First-principles data

Task: estimate the r2SCAN+rVV10 with HSE06 band edges result for a Mo-site vacancy in ordered W0.875Mo0.125Se2 (space group #187).
Answer: transition level above valence band (0/-1) 0.49 eV, transition level below conduction band (0/-1) 0.99 eV, transition level above valence band (-1/-2) 1.01 eV and transition level below conduction band (-1/-2) 0.48 eV